Calculated properties

Formula  Space group  Case  Method  Remark  Result
CrO6SrTe  #149  -  r2SCAN  -  electron DOS mass mde 13 m₀; conduction-band effective DOS at 300 K 1.2e+21 cm^-3; energy of the next same-spin conduction band above the lowest conduction band 0.00 eV; effective mass (holes) 42 m₀; hole density-of-states effective mass 20 m₀; hole effective density of states (Nv) at 300 K 2.2e+21 cm^-3
La2GaSbO7  Imma  at 300 K  r2SCAN  -  frequency at 50% cumulative lattice thermal conductivity for 100 nm grains 77 cm⁻¹; frequency at 90% cumulative lattice thermal conductivity for 100 nm grains 266 cm⁻¹
FeNbSb  #216  -  r2SCAN  -  calculated density 8.64 g/cm3; E_compound − E_competing phases -19 meV per atom; cohesive energy per atom 4.80 eV atom⁻¹
AlCoMnSi  #47  -  r2SCAN  -  N_3d(EF) of Mn in states/(eV·Mn atom) 0.85; N_3d(EF) of Co in states/(eV·Co atom) 0.21; N_3p(EF) of Al in states/(eV·Al atom) 0.079; N_3p(EF) of Si in states/(eV·Si atom) 0.087
Al2VO4  P4122  -  r2SCAN+U  -  calculated density 4.19 g/cm3; E_compound − E_competing phases 25 meV per atom
BaLu2O5Pd  #127  -  r2SCAN shifted to the HSE06 gap  -  lowest photon energy with direct absorption coefficient α_dir ≥ 1 μm⁻¹ 3.92 eV; computed onset energy in excess of the band gap Eg 0.21 eV; lowest photon energy with direct absorption coefficient α_dir ≥ 10 μm⁻¹ 4.23 eV; coefficient of direct absorption for 589 nm light 0.00 per μm; ideal solar cell efficiency η (thickness L = 0.5 μm, direct absorption) 0.1 %
Ir2S3  #60  p-type carriers  r2SCAN with spin–orbit coupling  The undoped crystal's own electrons and holes change the coefficient by 10 μV/K or more up to 10¹⁸ per cm³ at 900 K, and the second set's often at heavier doping and lower temperature too. Those values hang on the gap, and on giving electrons and holes the same relaxation time. r2SCAN usually makes a gap too narrow  Seebeck coefficient at 300 K and a carrier concentration of 1e+18 cm⁻³ 484 uV/K; Seebeck coefficient at 300 K and a carrier concentration of 1e+19 cm⁻³ 290 uV/K; Seebeck coefficient at 300 K and a carrier concentration of 1e+20 cm⁻³ 125 uV/K; Seebeck coefficient at 300 K and a carrier concentration of 1e+21 cm⁻³ 73 uV/K
C2InSSc4  #187  -  PBEsol  -  density of states N(E) averaged over approximately EF ± 0.2 eV 0.385 states/eV per atom; G_VRH 67.25 GPa; isotropic Young's modulus in the Voigt–Reuss–Hill (VRH) scheme 165.8 GPa; elastic stiffness constant C11 214.3 GPa; elastic stiffness constant C12 66.42 GPa; elastic stiffness constant C13 42.72 GPa
ordered Co3Si0.5Ge0.5  #225  -  r2SCAN  -  density of states N(E) averaged over approximately EF ± 0.4 eV 0.785 states/eV per atom; electron spin polarization in an energy window around EF -49.27 %; highest Gamma-point phonon wavenumber of the calculated cell 322.0 cm⁻¹; maximum spin magnetic moment on a single atom 1.652 μB
a-BScO3/GaN heterojunction  -  -  r2SCAN  a learned potential made the glass  dielectric film density 2.60 g/cm3; ε∞ of the gate dielectric 2.93
AsBiCdSn  #9  -  r2SCAN+rVV10  -  G 19 GPa; Young's modulus 49 GPa
LuO19Ta7  #188  -  r2SCAN  -  Kurtz–Perry effective second-harmonic generation coefficient dKP 0.57 pm/V; maximum SHG coefficient d for parallel pump and harmonic polarizations 0.82 pm/V; nonlinear optical Miller delta δM 0.008 pm/V